Q: What does vdW-DF-cx give for CuRuNb (P6₃/mmc)?
A: The volume of the conventional unit cell is 84.96 Å³, the number of formula units Z is 2 and the volume per atom is 14.16 Å³.

Q: What does MS-PBEl give for LaGe (Cmcm)?
A: The unit cell volume (Z = 4) is 215.4 Å³ and the volume per atom is 26.92 Å³.

Task: estimate the r²SCAN result for Cu₂ZnO₃ (Cmmm).
Answer: volume of the unit cell (12 atoms) 123.7 Å³ and volume per atom 10.31 Å³

Task: estimate the rMS-RPBEl result for Ni2Al3 (I4/mmm).
Answer: volume of the unit cell (Z = 2) 127.6 Å³

Task: estimate the r2SCAN+rVV10 result for Ir₄BaAs₁₂ (Im3̄).
Answer: conventional cell volume (Z = 2) 639.2 Å³

Q: What does r²SCAN give for BN (R3m)?
A: The volume of the unit cell (hexagonal axes) is 176.4 Å³ and the number of atoms in the cell is 30.

Task: estimate the r²SCAN result for AgDyO₂ (R3̄m).
Answer: conventional cell volume (hexagonal axes) 197.5 Å³ and number of atoms in the cell 12

Q: What does r²SCAN give for Al₇Pt₂Rh₄ (P1̄)?
A: The cell volume V is 184.5 Å³, the number of atoms in the cell is 13 and the volume per atom is 14.19 Å³.